Calculated properties

KHSO$_{3}$ (P$\bar{1}$, #2), on the lattice of KHSeO3
functional: HSEsol
computed band gap E$_{g}$: 6.3 eV